Computed values

| compound | symmetry | method | result |
|---|---|---|---|
| Ac<sub>2</sub>YK<sub>3</sub>O<sub>6</sub> | C2/m, no. 12 | r²SCAN | energy above the convex hull 18 meV atom⁻¹; cohesive energy of the solid 5.40 eV per atom; theoretical density 5.59 g/cc; E<sub>form</sub> (SOC) -2.837 eV per atom |
| AgCs<sub>2</sub>ICl<sub>4</sub> | Imma, no. 74 | r²SCAN+rVV10 | energy above the convex hull 155 meV atom⁻¹; cohesive energy of the solid 2.74 eV per atom; theoretical density 3.62 g/cc; E<sub>form</sub> (SOC) -1.318 eV per atom |
| PdSiS3 | C2/m | r²SCAN+rVV10 | energy above the convex hull 16 meV atom⁻¹; cohesive energy of the solid 4.32 eV per atom; theoretical density 3.70 g/cc |
| SnNbI6 | C2/m | r²SCAN+rVV10 | energy above the convex hull 59 meV atom⁻¹; cohesive energy of the solid 2.87 eV per atom; theoretical density 4.85 g/cc; E<sub>form</sub> (SOC) -0.482 eV per atom |